DFT results

r2SCAN+U predicts that Mn2GeO4 (Fd-3m) has a net magnetic moment of 0.00 μB per formula unit. r²SCAN predicts that MgScHf2N4 (I-4m2) has a net magnetic moment of 0.00 μB per formula unit. HSE06+D3 gives Sn(BF4)2 (I-4) a net magnetic moment of 0.00 μB per formula unit. optB88-vdW gives RuCo3Si4 (R3) a net magnetic moment of 0.02 μB per formula unit. r²SCAN predicts that Ti3WZn2 (P4/mmm) has a net magnetic moment of 0.00 μB per formula unit. r²SCAN predicts that MoFeGaC (P-3m1) (remark: other calculations of this phase find no net moment) has a net magnetic moment of 1.40 μB per formula unit. r²SCAN gives Ti3C2Sb2 (R-3m) a net magnetic moment of 0.00 μB per formula unit. r²SCAN gives Al7C (P4/mmm) a net magnetic moment of 0.00 μB per formula unit. r²SCAN predicts that Ga2Al4O9 (P-3c1) has a net magnetic moment of 0.00 μB per formula unit. GGA-PBEsol predicts that NbCr3C4 (Pm-3m) (remark: another spin order may be lower) has a net magnetic moment of 3.72 μB per formula unit. r²SCAN gives Na4AgHgF8 (I4/mmm) a net magnetic moment of 0.00 μB per formula unit. r²SCAN gives W6Fe6C (Fd-3m) a net magnetic moment of 14.07 μB per formula unit.